Q: What does PBEsol give for CuAl2-type iron distannide (remark: not the ground state)?
A: The unit cell volume (Z = 4) is 217.4 Å³ and the volume per atom is 18.11 Å³.

Q: What does r²SCAN give for Fe2IrPt6 (Fmmm)?
A: The unit cell volume (36 atoms) is 526.3 Å³.

Q: What does r²SCAN give for tetragonal RuWO₄ (P4̄2₁m, no. 113)?
A: The unit cell volume (Z = 2) is 132.2 Å³.

Task: estimate the PBEsol result for hexagonal Ti₂MoCu₆ (P6/mmm, no. 191).
Answer: unit-cell volume (9 atoms) 113.8 Å³

Task: estimate the PET-MAD-S 1.6 (machine-learned potential) result for orthorhombic PdPtAu₂Cu₂In₂ (C222, no. 21).
Answer: cell volume (Z = 2) 256.7 Å³

Task: estimate the r²SCAN+D3(BJ) result for monoclinic SbAs₃Se₂Te₄ (Pm, no. 6).
Answer: conventional cell volume 275.8 Å³ and number of atoms in the cell 10

Q: What does PBEsol give for cubic Sc₃NbN₄ (Pm3̄m, no. 221)?
A: The unit cell volume is 86.36 Å³, the number of atoms in the cell is 8 and the volume per atom is 10.80 Å³.

Q: What does HSEsol give for orthorhombic Y₂ZrO₅ (Pnma, no. 62)?
A: The cell volume is 365.8 Å³ and the number of atoms in the cell is 32.